Computed values

Formula & Functional & Remark & Result \\
\hline
rock salt-type BaO (110)/Ag (111) interface & r²SCAN+rVV10 & this method failed a lab check: a work of adhesion's change between two substrates & work of separation 0.80 J/m²; work of adhesion (at most twice the metal's surface energy) 0.80 J/m²; contact angle 111 degrees \\
WC-type ZrTe (10$\bar{1}$0)/orthorhombic Ag$_{3}$Sn (001) & r²SCAN+rVV10 & - & work of separation 0.57 J/m²; shortest distance across 2.82 Å; contact potential 0.21 eV \\